{"compound": "PbHgF4", "space_group": "Fddd", "method": "DFT (r2SCAN)", "unit cell volume (48 atoms) [Å³]": 754.1, "volume per atom [Å³]": 15.71}
{"compound": "FeIrSi", "space_group": "P-62m", "method": "DFT (r2SCAN)", "unit cell volume [Å³]": 121.0, "number of atoms in the cell": 9}
{"compound": "KNa2Sb", "space_group": "Fm-3m", "method": "DFT-PBEsol", "unit cell volume (16 atoms) [Å³]": 454.1}
{"compound": "cubic AlP", "method": "CHGNet 0.3.0 (machine-learned potential)", "unit cell volume [Å³]": 167.5, "number of formula units Z": 4}
{"compound": "NaYbS2", "space_group": "R-3m", "method": "r2SCAN0", "unit cell volume (hexagonal axes, Z = 3) [Å³]": 261.4}
{"compound": "half-Heusler ScNiSb", "method": "DFT (r2SCAN)", "unit cell volume [Å³]": 224.4, "number of atoms in the cell": 12, "volume per atom [Å³]": 18.70}
{"compound": "Ta2NbRuN4", "space_group": "Pmm2", "method": "PET-OMat-S (machine-learned potential)", "unit cell volume [Å³]": 86.59, "number of atoms in the cell": 8, "volume per atom [Å³]": 10.82}
{"compound": "Pt3Ni2Cu", "space_group": "P4/mmm", "method": "DFT-PBEsol", "unit cell volume (6 atoms) [Å³]": 77.91}
{"compound": "Sr2CaAl3", "space_group": "P4/mmm", "method": "DFT (r2SCAN)", "unit cell volume (6 atoms) [Å³]": 174.3}
{"compound": "RbKC2O2", "space_group": "Cmcm", "method": "CHGNet 0.3.0 (machine-learned potential)", "unit cell volume [Å³]": 427.2, "number of atoms in the cell": 24, "volume per atom [Å³]": 17.80}
{"compound": "La4FeSb2S10", "space_group": "Pbcm", "method": "r2SCANh", "unit cell volume [Å³]": 1550, "number of formula units Z": 4}
{"compound": "Lu2Te3", "space_group": "R-3", "method": "hybrid DFT (HSE06)", "unit cell volume (hexagonal axes) [Å³]": 1029, "number of formula units Z": 6, "volume per atom [Å³]": 34.30}